We ran r²SCAN on LaMn2Si2B (P4/mmm) and found that its unit-cell volume is 94.08 Å³ and its number of atoms in the cell is 6.

When InAlTe3 (Pm-3m) is calculated with r²SCAN, the unit-cell volume (Z = 1) is 156.6 Å³.

When InAlN2 (Pna21) is calculated with r²SCAN, the unit-cell volume is 203.5 Å³ and the number of formula units Z is 4.

We ran r2SCAN+rVV10 on Na5SbS4Cl2 (Amm2) and found that its unit-cell volume (Z = 2) is 604.3 Å³.

We ran MACE-MPA-0 (machine-learned potential) on Ga2Al3P3As2 (R3m) and found that its unit-cell volume (hexagonal axes) is 655.4 Å³ and its number of formula units Z is 3.

When Mn2CoAuP2 (Pmn21) is calculated with PET-OMat-S (machine-learned potential), the unit-cell volume (12 atoms) is 160.4 Å³.

We ran r2SCAN+D3(BJ) on CsLiZnSe2 (I-4m2) and found that its unit-cell volume is 252.7 Å³ and its number of atoms in the cell is 10.

When Al5P2As2Bi (R3m) is calculated with r2SCAN-L, the unit-cell volume (hexagonal axes, 30 atoms) is 700.8 Å³.